Formula; Symmetry; Theory; Remark; M_tot [μB per formula unit]
zirconium(IV) nitride; C2/m; r²SCAN; -; 0.00
Na2 O1 Sb2 Ti2; I4/mmm; r²SCAN+D4; in its own antiferromagnetic order; 0.00
intermetallic Ca2Pd3; R-3m; r²SCAN+rVV10; -; 0.00
Fe12Ga3Ge (iron gallium germanide); Imm2; PBEsol; another spin order may be lower; 25.56
Ni2Si; P-62m; r²SCAN; -; 0.00
TiTaB4 (titanium tantalum boride); P6/mmm; r²SCAN; -; 0.00
intermetallic Zr2Co; I4/mcm; r²SCAN; in its own antiferromagnetic order; 0.00
LiPt4Te4 (lithium platinum telluride); P-3m1; r²SCAN+D4; -; 0.00
intermetallic Pt2CoPdNi12; Fmm2; PBEsol; another spin order may be lower; 10.67
Fe14AlSi (iron aluminum silicide); Cmmm; WC; another spin order may be lower; 25.39
BeWO4; I41/amd; HSE06; -; 0.00
rubidium niobate; P4bm; r²SCAN+rVV10; -; 0.00
LaMoAsH; P4/nmm; r²SCAN; -; 0.00
V12CuGe3 (vanadium copper germanide); Pmmm; PBEsol; -; 0.00
AgCdVO4 (silver cadmium vanadium oxide); Cmcm; r²SCAN; -; 0.00
Sr12Mg2ZrAs8Te4; P2; HSEsol; -; 0.00
Co1 Fe3 O16 P4; Pm; PBE+U; -; 1.01
TlZnF3 (thallium zinc fluoride); Pm-3m; r²SCAN; -; 0.00
CuZnVO4 (copper zinc vanadium oxide); Imma; r²SCAN+U; the magnetic order is undecided; 0.00
molybdomenite (lead selenite); -; rev-vdW-DF2; -; 0.00
Mo4Co4Si7 (molybdenum cobalt silicide); I4/mmm; r²SCAN; -; 0.00
Mg2MnRuGe2; P4/nmm; r²SCAN; -; 0.00
intermetallic BaLa5Ir3; P21/m; r²SCAN; the magnetic order is undecided; 0.00
Ag2NiO2 (silver nickel oxide); R-3m; LAK; other calculations of this phase find no net moment; 0.90
intermetallic WIr; P4/mmm; PBE; -; 0.00
Au2 Ge1 Mo1 O6; P-1; r²SCAN; -; 0.00
MnNi3Ge2 (manganese nickel germanide); Pnma; PBE; -; 0.00
MgNi4O6 (magnesium nickel oxide); Cmcm; r²SCAN; -; 0.00
L12 VPt3; -; revPBE; -; 1.24
hexagonal MnCoGe; P63/mmc; HSE06; -; 4.78
LiTiV2O6 (lithium titanium vanadium oxide); P1; r²SCAN+U; -; 3.0
F3 H4 Mg1 N1; I4/mcm; r²SCAN; -; 0.00